Simulation summary

| crystal | space group | method | result |
|---|---|---|---|
| Ba2Cm(BO3)2Cl | P2_1/m | DFT (r2SCAN) | effective electron mass at 5° to the [101] direction 0.61 mₑ; electron effective mass along b 0.69 mₑ; effective electron mass at 26° to the [10−1] direction 0.95 mₑ |
| MgPtTeO6 | P-31c | DFT (r2SCAN) | in-plane (ab) electron effective mass 1.3 mₑ; conduction-band effective mass along c 1.8 mₑ |
| IrAsP | P21/c | DFT (r2SCAN) | electron mass in a direction 3° away from the perpendicular to the b–c plane 0.55 mₑ; electron effective mass along b 1.2 mₑ; electron effective mass in a direction tilted 3 degrees from the c axis 1.4 mₑ |
| Rb2PoTe3O12 | R-3m | DFT (r2SCAN) | in-plane (ab) electron effective mass 0.74 mₑ; conduction-band effective mass along c 1.0 mₑ |
| C15H18N4O3 | P2_1 | r2SCAN+rVV10 | electron effective mass along b 30 mₑ; electron effective mass along [101] 36 mₑ |
| Sr2AgSbO6 | P2_1/c | DFT (r2SCAN) | electron effective mass along b 1.1 mₑ; electron mass in a direction 8° away from the perpendicular to the b–c plane 17 mₑ |
| MgSbAsO6 | P-31c | DFT (r2SCAN) | in-plane (ab) electron effective mass 0.33 mₑ; conduction-band effective mass along c 0.44 mₑ |
| Cs2CdH4 | Pnma | DFT (r2SCAN) | me*[100] 0.54 mₑ; electron effective mass along b 0.55 mₑ; conduction-band effective mass along c 1.5 mₑ |
| Sr2CoRuO6 | C2/m | r2SCAN+U | me*[100] 0.85 mₑ; electron effective mass along b 4.2 mₑ; effective electron mass along c* 24 mₑ |
| Mn4GeS8 | F222 | DFT (r2SCAN) | me*[100] 0.62 mₑ; electron effective mass along b 0.78 mₑ; conduction-band effective mass along c 1.9 mₑ |
| Sr4GeAs4 | P4_2/nmc | r2SCAN+rVV10 | in-plane (ab) electron effective mass 0.45 mₑ; conduction-band effective mass along c 1.7 mₑ |
| strontium orthogermanate | P2_1/c | DFT (r2SCAN) | electron mass in a direction 23° away from the perpendicular to the b–c plane 0.40 mₑ; electron effective mass along b 0.42 mₑ; electron effective mass in a direction tilted 23 degrees from the c axis 0.43 mₑ |